First-principles data

Task: estimate the r2SCAN result for BeGeAs2 [I-42d, no. 122].
Answer: EPC constant λ at a p-type doping level of 0.1 holes/atom (r2SCAN) 0.39, logarithmic average phonon frequency ω_log at 0.1 holes per atom in r2SCAN 25.0 meV, superconducting Tc from an anisotropic r2SCAN calculation at a hole concentration of 0.1 per atom 0.8 K and SC transition temperature (r2SCAN, hole-doped, 0.1 h⁺/atom) 0.9 K